| Formula | Theory | Remark | Result |
|---|---|---|---|
| As–Sb–Se glass (7 at.% As, 9 at.% Sb and 84 at.% Se) | r²SCAN+rVV10 | a learned potential made the glass | relative permittivity ε_r (static) 12.8 |
| boron aluminum oxide glass (Al/(B+Al) = 0.44) | r2SCAN | a learned potential made the glass | DC dielectric constant 5.604 |
| GeZnAlOx glass (Ge:Zn:Al = 50:40:10) | r2SCAN | a learned potential made the glass | DC dielectric constant 10.360 |
| SiC glass (atomic ratio Si:C = 49:51, 2.469 g/cc) | r2SCAN | a learned potential made the glass | DC dielectric constant 11.075 |